Computed values

Ba2CuAgCd2S5 (space group Cm), +2.25% biaxial strain in the (001) plane, other dimensions held by r2SCANh+SOC => calculated bandgap energy 1.85 eV
MgZnPb2Br8 (space group C2/m) by rVV10 => calculated bandgap energy 2.32 eV
Sn3WO6 (space group P-1) by DFT-HSE06 => calculated bandgap energy 1.82 eV
SrCrO4 (space group P2_1/c) by DFT-r2SCAN => calculated bandgap energy 3.12 eV; vs measured: band gap 2.44 eV
Ba4Si5Ge3 (space group R3) by DFT-r2SCAN => calculated bandgap energy 0.24 eV
Li2BaMg2Ge2 (space group R-3m) by DFT-HSE06 => calculated bandgap energy 0.00 eV
TiZrSeO5 (space group Pm) by HSE06+D3(BJ) (remark: doubtful) => calculated bandgap energy 0.25 eV
SrSn3O4 (space group P-62c) by DFT-HSE06 => calculated bandgap energy 2.35 eV
CeAg3Br8 (space group R-3m) by DFT-HSE06 => calculated bandgap energy 0.00 eV
Ca3N2 (space group R-3c) by GW (G0W0 from r2SCAN) => calculated bandgap energy 1.87 eV; vs measured: Ca3N2 (α, anti-bixbyite, Ia-3): band gap 1.55 eV
ZnS (space group P3m1), -2.4% biaxial strain in the (11-20) plane by SCAN0 => calculated bandgap energy 4.40 eV; vs measured: unstrained ZnS (zincblende, F-43m): band gap 3.54 eV (300 K, direct)
GeS2 (space group I-42d) by DFT-HSE06 => calculated bandgap energy 3.69 eV; vs measured: GeS2 (amorphous): optical gap 3.15 eV
HfSe2S (space group P21/m) by DFT-HSE06 => calculated bandgap energy 1.30 eV
TaRu3Al2 (space group Cmmm) by rev-vdW-DF2 => calculated bandgap energy 0.00 eV
In2SnBi3 (space group P2_1/m) by r2SCAN+rVV10 => calculated bandgap energy 0.00 eV
KFeF4 (space group Pnma) by DFT-HSE06 => calculated bandgap energy 4.93 eV